DFT results

LDA gives boron monophosphide in No. 187 a cell volume V of 60.24 Å³ and a number of atoms in the cell of 4.
r2SCAN gives CaIn<sub>2</sub>As<sub>2</sub> in No. 194 a conventional cell volume of 268.3 Å³, a number of formula units Z of 2 and a volume per atom of 26.83 Å³.
r2SCAN gives Sm<sub>3</sub>SbO<sub>3</sub> in No. 12 a unit cell volume of 559.2 Å³ and a number of atoms in the cell of 28.
HISS gives Sc<sub>4</sub>AsTe<sub>2</sub>Se<sub>2</sub> in No. 12 a conventional cell volume of 439.3 Å³ and a number of formula units Z of 2.
PBEsol predicts that FeCo2Ni4Cu in Pmm2 has a unit cell volume of 84.62 Å³ and a number of atoms in the cell of 8.
PBEsol gives AgAu<sub>2</sub>Sn in No. 25 a cell volume (Z = 2) of 146.9 Å³ and a volume per atom of 18.37 Å³.
PBE+D3 predicts that Ga5P2As3 in R3m has a unit cell volume (hexagonal axes) of 674.8 Å³ and a number of formula units Z of 3.
r2SCAN gives Ca<sub>3</sub>Zn<sub>2</sub>Al<sub>4</sub> in No. 12 a volume of the unit cell of 396.7 Å³ and a number of formula units Z of 2.
PBEsol gives Ga<sub>7</sub>Sn<sub>3</sub> in No. 12 a conventional cell volume of 413.9 Å³ and a number of formula units Z of 2.
HSE06+D3 predicts that AgAuCl4 in C2/c has a cell volume V (Z = 4) of 615.4 Å³.
r²SCAN+rVV10 predicts that CuNbO<sub>2</sub>(CO<sub>3</sub>) in No. 4 has a unit cell volume (Z = 2) of 199.8 Å³.
r2SCAN predicts that KFe<sub>2</sub>P<sub>2</sub> in No. 139 has a volume of the conventional unit cell of 195.9 Å³, a number of atoms in the cell of 10 and a volume per atom of 19.59 Å³.
PET-MAD-S 1.6 (machine-learned potential) gives TaNbN in No. 157 a unit cell volume of 120.8 Å³ and a number of formula units Z of 3.
r2SCAN gives Mg<sub>3</sub>HfCo<sub>8</sub> in No. 156 a cell volume of 159.2 Å³ and a number of formula units Z of 1.
r²SCAN+rVV10 predicts that ZnSi<sub>2</sub>Bi<sub>2</sub> in No. 141 has a conventional cell volume (Z = 4) of 553.4 Å³.
r²SCAN+rVV10 predicts that LiHgAsS<sub>4</sub> in No. 82 has a unit cell volume of 310.2 Å³ and a number of formula units Z of 2.